{"formula": "C15H10Cl2O", "sg": "P-1", "case": "missing C atom, Wyckoff site 2i, x = 0.42, y = 0.48, z = 0.32", "xc": "r2SCAN+rVV10 with HSE06 band edges", "(0/+1) charge transition level above the VBM [eV]": 0.14, "(0/+1) charge transition level below the CBM [eV]": 2.82}
{"formula": "tetragonal Ba2O6TaY", "case": "K replacing Ba", "xc": "r2SCAN with HSE06 band edges", "(-1/0) charge transition level above the VBM [eV]": 0.71, "(-1/0) charge transition level below the CBM [eV]": 4.36}
{"formula": "NaZnPO4", "sg": "P21/c", "case": "interstitial O", "xc": "HSE", "(0/+1) charge transition level above the VBM [eV]": 0.73, "(0/+1) charge transition level below the CBM [eV]": 5.14, "(-2/0) charge transition level above the VBM [eV]": 3.70, "(-2/0) charge transition level below the CBM [eV]": 2.17}
{"formula": "Nb2O14S3", "sg": "Pna21", "case": "C replacing O, Wyckoff position 4a (0.21, 0.47, 0.04)", "xc": "DD-RSH-CAM", "(-2/-1) charge transition level above the VBM [eV]": 6.46, "(-2/-1) charge transition level below the CBM [eV]": 0.63}
{"formula": "BaIn2Se4", "sg": "Fddd", "case": "Sn replacing In, Wyckoff site 32h, x = 0.12, y = 0.26, z = 0.75", "xc": "DD-RSH-CAM", "(0/+1) charge transition level above the VBM [eV]": 2.41, "(0/+1) charge transition level below the CBM [eV]": 0.80, "(-1/0) charge transition level above the VBM [eV]": 2.52, "(-1/0) charge transition level below the CBM [eV]": 0.69}
{"formula": "kesterite Cu2ZnSnSe4", "sg": "I-4", "case": "Zn on Sn's site", "xc": "r2SCAN with HSE06 band edges", "remark": "further charges may be stable", "(-2/-1) charge transition level above the VBM [eV]": 0.19, "(-2/-1) charge transition level below the CBM [eV]": 0.59}
{"formula": "Bi4S5Se", "sg": "C2/m", "case": "missing Se atom", "xc": "HSE", "remark": "further charges may be stable", "(0/+2) charge transition level above the VBM [eV]": 0.41, "(0/+2) charge transition level below the CBM [eV]": 0.58}
{"formula": "amorphous ZrO2", "case": "Zn on Zr's site, mean over sites", "xc": "HSE", "remark": "this method failed its lab check; a learned potential made the glass", "(-1/0) charge transition level above the VBM [eV]": 2.10, "(-1/0) charge transition level below the CBM [eV]": 3.11, "(-2/-1) charge transition level above the VBM [eV]": 1.43, "(-2/-1) charge transition level below the CBM [eV]": 3.78, "(-2/0) charge transition level above the VBM [eV]": 1.76, "(-2/0) charge transition level below the CBM [eV]": 3.45}